Computed values

## La6WO12 (R-3)
r2SCAN results
O 2p orbital occupancy per atom: 4.8
band center ε_2p − E_VBM of occupied O states: -1.46 eV